VCo4Zn3 in P4/mmm, double counting: fixed, bands: r2scan, kelvin: 600 by r²SCAN+DMFT at 600 K with a fixed double counting, paramagnetic, with an assumed rate for phonons (remark: with mostly assumed scattering) => resistivity at 600 K by DMFT 70 μΩ cm, paramagnet's Seebeck coefficient at 600 K by DMFT 3 μV/K
Sc5ZrCo4 in P4/mmm by r²SCAN+DMFT at 600 K with a fixed double counting, paramagnetic, with an assumed rate for phonons (remark: with mostly assumed scattering) => resistivity at 600 K by DMFT 51.3 μΩ cm, paramagnet's Seebeck coefficient at 600 K by DMFT 2 μV/K
MAB phase manganese aluminum boride in Cmmm by r²SCAN+DMFT at 600 K with a fixed double counting, paramagnetic, with an assumed rate for phonons (remark: with mostly assumed scattering) => resistivity at 600 K by DMFT 150 μΩ cm
YCo3Ni2 in P6/mmm by r²SCAN+DMFT at 600 K with a fixed double counting, paramagnetic, with an assumed rate for phonons (remark: with mostly assumed scattering) => resistivity at 600 K by DMFT 52 μΩ cm